HfCoNi₂ (P4/mmm) was studied in r2SCAN, where its unscreened intraband plasma energy equals 3.43 eV, its smallest eigenvalue of the unscreened plasma frequency tensor equals 3.29 eV, its energy of the lowest plasmon mode equals 15.74 eV, its fraction of incident sunlight absorbed by an opaque specimen equals 43 %, its VLT (10 nm film) equals 9 % and its hyperbolic spectral bandwidth Δ(ħω) equals 0.00 eV.
SnS (P6₃mc) was studied in r²SCAN+rVV10, where its average QTAIM atomic volume of Sn equals 25.9 Å³ and its average QTAIM atomic volume of S equals 28.4 Å³.